| Compound | Symmetry | Functional | Result |
|---|---|---|---|
| TaNb2 | I4/mmm | MACE-MPA-0 (machine-learned potential) | cell volume (6 atoms) 109.8 Å³; volume per atom 18.30 Å³ |
| tetragonal CsTl2NbS4 | I-42m, tetragonal | PBEsol | cell volume 478.0 Å³; number of atoms in the cell 16; volume per atom 29.87 Å³ |